Simulation summary

Calculations on Sc3MgN (Pm-3m) with DFT (r2SCAN) yield a constant-volume heat capacity at 50 K of 14.0 J/(mol K), a constant-volume heat capacity at 100 K of 53.0 J/(mol K), a constant-volume heat capacity at 200 K of 95.0 J/(mol K), a constant-volume heat capacity at 298 K of 109.5 J/(mol K), a constant-volume heat capacity at 600 K of 120.5 J/(mol K) and a constant-volume heat capacity at 1000 K of 123.0 J/(mol K).

With DFT (r2SCAN), we obtain for MnAu4Zn3 (P4/mmm) a formation energy relative to the convex hull of 11 meV per atom, an E_coh per atom of 2.92 eV/atom, a D(E_F) of 0.29 per eV per atom, a bare Sommerfeld coefficient of 5.36 mJ/(mol K²), a crystallographic density D_x of 13.61 g/cm3 and a ΔE_f with SOC of -0.258 eV/atom.

Calculations on HoSb (Fm3̄m, no. 225) with r²SCAN+rVV10 (remark: 4f levels left out) yield a formation energy relative to the convex hull of 0.0 meV per atom, a D(E_F) of 0.11 per eV per atom, a bare Sommerfeld coefficient of 0.54 mJ/(mol K²), a crystallographic density D_x of 8.26 g/cm3 and a ΔE_f with SOC of -1.370 eV/atom.

With PBEsol+DMFT, we obtain for Sr₂Cu₂O₅ (Pbam, no. 55) a γ of 3.303 mJ/(mol K²).

With r²SCAN, harmonic, at constant volume, we obtain for La₃SnN₂ (Pmmn, no. 59) a lattice specific heat at 298 K in the harmonic approximation (r2SCAN) of 135.6 J/(mol K).

Calculations on VMnCoNi (Pmmm, no. 47) with PBEsol+DMFT yield a γ of 31.624 mJ/(mol K²).

Calculations on spinel MgMn₂O₄ (I4₁/amd, no. 141) with r²SCAN+U yield a constant-volume heat capacity at 50 K of 10.5 J/(mol K), a constant-volume heat capacity at 100 K of 42.0 J/(mol K), a constant-volume heat capacity at 200 K of 98.0 J/(mol K), a constant-volume heat capacity at 298 K of 129.5 J/(mol K), a constant-volume heat capacity at 600 K of 161.0 J/(mol K) and a constant-volume heat capacity at 1000 K of 169.4 J/(mol K).

Calculations on LaRh₂Al₉ (I4₁/amd, no. 141) with DFT (r2SCAN) yield a formation energy relative to the convex hull of 10 meV per atom, an E_coh per atom of 4.57 eV/atom, a D(E_F) of 0.38 per eV per atom, a bare Sommerfeld coefficient of 10.8 mJ/(mol K²) and a crystallographic density D_x of 4.87 g/cm3.

Calculations on NbV₆W (Amm2, no. 38) with DFT (r2SCAN) yield a formation energy relative to the convex hull of 66 meV per atom, an E_coh per atom of 5.30 eV/atom, a D(E_F) of 1.27 per eV per atom, a bare Sommerfeld coefficient of 24.00 mJ/(mol K²), a crystallographic density D_x of 8.46 g/cm3 and a ΔE_f with SOC of 0.008 eV/atom.

With DFT (r2SCAN), we obtain for Mg₂Ni₃Ga₄ (Fmmm, no. 69) a formation energy relative to the convex hull of 84 meV per atom, an E_coh per atom of 3.49 eV/atom, a D(E_F) of 0.51 per eV per atom, a bare Sommerfeld coefficient of 10.80 mJ/(mol K²) and a crystallographic density D_x of 6.33 g/cm3.

With PBEsol+DMFT, we obtain for Ru₂Co₁₁NiZn₂ (I4/mmm, no. 139) (+1% biaxial strain parallel to (001)) a γ of 169.8 mJ/(mol K²).

Calculations on Ti₂Ga₃Al₄ (C2/m, no. 12) with DFT (r2SCAN) yield a formation energy relative to the convex hull of 84 meV per atom, an E_coh per atom of 3.89 eV/atom, a D(E_F) of 0.40 per eV per atom, a bare Sommerfeld coefficient of 8.37 mJ/(mol K²) and a crystallographic density D_x of 4.84 g/cm3.

Calculations on Sr₅Pd₂Au (I4/mcm, no. 140) with DFT (r2SCAN) yield a formation energy relative to the convex hull of 10 meV per atom, an E_coh per atom of 3.12 eV/atom, a D(E_F) of 0.68 per eV per atom, a bare Sommerfeld coefficient of 12.72 mJ/(mol K²), a crystallographic density D_x of 5.51 g/cm3 and a ΔE_f with SOC of -0.548 eV/atom.

Calculations on Li₂MnBr₄ (Cmmm, no. 65) with r²SCAN+U yield a S_vib(50 K) of 39.9 J/(mol K), a S_vib(100 K) of 110.6 J/(mol K), a S_vib(200 K) of 212.1 J/(mol K), a S_vib(298 K) of 277.2 J/(mol K), a S_vib(600 K) of 396.9 J/(mol K) and a S_vib(1000 K) of 485.8 J/(mol K).

With PBEsol+DMFT, we obtain for ZrTaNb (P3m1, no. 156) a γ of 11.046 mJ/(mol K²).

With DFT (r2SCAN), we obtain for ScMnRuH₆ (F4̄3m, no. 216) a formation energy relative to the convex hull of 0.0 meV per atom, an E_coh per atom of 3.42 eV/atom, a D(E_F) of 0.26 per eV per atom, a bare Sommerfeld coefficient of 5.58 mJ/(mol K²) and a crystallographic density D_x of 4.78 g/cm3.

With DFT (r2SCAN), we obtain for Ba₃Zn₄Si₄ (Immm, no. 71) a formation energy relative to the convex hull of 28 meV per atom, an E_coh per atom of 3.19 eV/atom, a D(E_F) of 0.23 per eV per atom, a bare Sommerfeld coefficient of 6.1 mJ/(mol K²) and a crystallographic density D_x of 4.97 g/cm3.

With DFT (r2SCAN), we obtain for Zr₂Fe₃Al (R3̄m, no. 166) a formation energy relative to the convex hull of 15 meV per atom, an E_coh per atom of 5.12 eV/atom, a D(E_F) of 0.78 per eV per atom, a bare Sommerfeld coefficient of 11.04 mJ/(mol K²) and a crystallographic density D_x of 6.81 g/cm3.

Calculations on SrIr6Si4 (P-6m2) with DFT (r2SCAN) yield a formation energy relative to the convex hull of 2 meV per atom, an E_coh per atom of 6.51 eV/atom, a D(E_F) of 0.28 per eV per atom, a bare Sommerfeld coefficient of 7.3 mJ/(mol K²), a crystallographic density D_x of 13.68 g/cm3 and a ΔE_f with SOC of -0.738 eV/atom.

Calculations on Mn₂CuAu₆ (P4₂/mnm, no. 136) with DFT (r2SCAN) yield a formation energy relative to the convex hull of 10 meV per atom, an E_coh per atom of 3.64 eV/atom, a D(E_F) of 0.31 per eV per atom, a bare Sommerfeld coefficient of 6.57 mJ/(mol K²), a crystallographic density D_x of 15.33 g/cm3 and a ΔE_f with SOC of -0.218 eV/atom.

Calculations on LaIn₂SnTe₄ (P2/m, no. 10) with r²SCAN+rVV10 yield a formation energy relative to the convex hull of 114 meV per atom, an E_coh per atom of 3.61 eV/atom, a D(E_F) of 0.51 per eV per atom, a bare Sommerfeld coefficient of 9.68 mJ/(mol K²), a crystallographic density D_x of 6.22 g/cm3 and a ΔE_f with SOC of -0.723 eV/atom.

Calculations on LaAu₃Ge₂ (C2/m, no. 12) with DFT (r2SCAN) yield a formation energy relative to the convex hull of 15 meV per atom, an E_coh per atom of 4.19 eV/atom, a D(E_F) of 0.28 per eV per atom, a bare Sommerfeld coefficient of 3.96 mJ/(mol K²), a crystallographic density D_x of 11.65 g/cm3 and a ΔE_f with SOC of -0.545 eV/atom.

Calculations on TbRhSi3 (I4mm) with DFT (r2SCAN) yield a formation energy relative to the convex hull of 6 meV per atom, a D(E_F) of 0.29 per eV per atom, a bare Sommerfeld coefficient of 3.40 mJ/(mol K²) and a crystallographic density D_x of 6.82 g/cm3.

With PET-MAD, harmonic, at constant volume, on a structure that the potential relaxed and DFT didn't, we obtain for Y₂Te₂S (Cmcm, no. 63) a constant-volume heat capacity C_V at 298 K (MLIP, harmonic approximation) of 119.5 J/(mol K).